Simulation summary

compound  space group  method  result
Ba2ScNaO4  P4/mmm  LDA  volume of the conventional unit cell 141.5 Å³; number of formula units Z 1
Ta4AlC3 MAX phase  -  r2SCAN  volume of the conventional unit cell 204.5 Å³; number of atoms in the cell 16; volume per atom 12.78 Å³
Cd2SbVAs4  Pmm2  PET-OMAD-S+D3(BJ) (machine-learned potential)  volume of the conventional unit cell 201.3 Å³; number of atoms in the cell 8
Sn2MoS2  Amm2  vdW-DF-cx  volume of the conventional unit cell (10 atoms) 214.1 Å³
intermetallic Zn3Y6Al2In  Immm  HSE06  volume of the conventional unit cell 570.8 Å³; number of formula units Z 2
Mg3B6C8  P2_1/c  r2SCAN  volume of the conventional unit cell (Z = 4) 638.5 Å³
AlB2-type yttrium diboride  -  PBE  volume of the conventional unit cell 36.26 Å³; number of atoms in the cell 3
NaLiTa2S4  P-3m1  PBEsol  volume of the conventional unit cell (8 atoms) 131.0 Å³; volume per atom 16.37 Å³